First-principles data

At the revTPSS level, NaGeP (P63mc, No. 186) shows a m_e* of 0.27 m_e. At the r2SCAN with HSE06 band edges level, a C-on-N substitution in Mg2InPN4 (Pmn21, No. 31) (Wyckoff 2a, (x, y, z) = (0, 0.39, 0.08), μ_i fixed by the compound's decomposition products) shows a formation energy at the VBM for charge state +1 of 2.81 eV, a formation energy at the VBM for charge state 0 of 3.55 eV and a formation energy at the VBM for charge state -1 of 5.54 eV.